DFT results

Q: What does rev-vdW-DF2 give for Sn4S6TeSe (Pm, No. 6)?
A: The unit cell volume is 306.8 Å³, the number of atoms in the cell is 12 and the volume per atom is 25.57 Å³.